First-principles data

- Ba2MgInZn2Ga4 (C222, no. 21), -0.5% (001) biaxial strain: DFT-r2SCAN frequency of the lowest Γ-point optical mode (negative values denote imaginary frequencies) 55.28 cm^-1
- Cu2SnSb (R-3m, no. 166), fixed Au2SnSb cell: DFT-PBEsol frequency of the lowest Γ-point optical mode (negative values denote imaginary frequencies) 40.79 cm^-1
- thortveitite-type YPS, -2% (001) biaxial strain: DFT-r2SCAN frequency of the lowest Γ-point optical mode (negative values denote imaginary frequencies) 115.8 cm^-1, mean clamped-ion dielectric constant 3.063, direction-averaged n(0) 1.750; vs measured: unstrained Y2Si2O7 (phase not stated): refractive index 1.738 (at 589 nm, middle principal value)
- Zn2GeTe4 (I-4, no. 82): DFT-PBEsol frequency of the lowest Γ-point optical mode (negative values denote imaginary frequencies) 52.90 cm^-1
- ZnMoN2 (P63/mmc): PET-MAD-S 1.6 (machine-learned potential) frequency of the lowest Γ-point optical mode (negative values denote imaginary frequencies) 74.63 cm^-1, directionally averaged lattice thermal conductivity κ_L at 300 K 20.81 W/mK, 300 K lattice thermal conductivity (LTC) transverse to the c axis 27.53 W/mK, phonon thermal conductivity along the c-axis at 300 K 7.356 W/mK, κ_l,avg (300 K, no isotope scattering) 24.51 W/mK
- Ca2Pt3Zn (R-3m, no. 166): DFT-PBEsol frequency of the lowest Γ-point optical mode (negative values denote imaginary frequencies) 68.94 cm^-1, phonon resistivity ρ_ph perpendicular to c at T = 300 K 18.28 uOhm cm, ρ_c (phonon-limited, 300 K) 9.202 uOhm cm, EPC constant λ 0.177, electron mean free path at 300 K 15.19 nm
- gallium orthoniobate (GaNbO4) (C2/m, no. 12), +0.75% (001) biaxial strain: DFT-r2SCAN frequency of the lowest Γ-point optical mode (negative values denote imaginary frequencies) 105.8 cm^-1, mean clamped-ion dielectric constant 4.229, direction-averaged n(0) 2.056
- Hf2SnN (P6_3/mmc, no. 194), fixed Hf2GeN cell: SevenNet-0 (machine-learned potential) frequency of the lowest Γ-point optical mode (negative values denote imaginary frequencies) 52.32 cm^-1
- HfZr2S2Se4 (P3m1, no. 156), at a pressure of 1.5 GPa: MACE-MPA-0+D3(BJ) (machine-learned potential) frequency of the lowest Γ-point optical mode (negative values denote imaginary frequencies) 20.84 cm^-1
- WPd3 (I4/mmm, no. 139), at a pressure of 5 GPa: SG4 frequency of the lowest Γ-point optical mode (negative values denote imaginary frequencies) 134.9 cm^-1
- hafnium triselenide (HfSe3) (P2_1/m, no. 11): optB88-vdW frequency of the lowest Γ-point optical mode (negative values denote imaginary frequencies) 45.19 cm^-1
- InB3P2As2 (Amm2, no. 38): DFT-HSE06 frequency of the lowest Γ-point optical mode (negative values denote imaginary frequencies) 58.53 cm^-1
- Zr4CN (Cmmm, no. 65), +2% (010) biaxial strain: DFT-HSE06 frequency of the lowest Γ-point optical mode (negative values denote imaginary frequencies) 78.49 cm^-1
- Sr2Mg3O5 (Immm, no. 71), [001] axis strained uniaxially by +1.6%: rigid-ion Morse (force field) frequency of the lowest Γ-point optical mode (negative values denote imaginary frequencies) 62.04 cm^-1
- NiCu2Sn4 (C2/m), +1% uniaxial strain along [001]: PET-OMat-S (machine-learned potential) frequency of the lowest Γ-point optical mode (negative values denote imaginary frequencies) 47.58 cm^-1
- In2Al3As2Sb3 (R3m, no. 160): PET-OMat-S (machine-learned potential) frequency of the lowest Γ-point optical mode (negative values denote imaginary frequencies) 29.17 cm^-1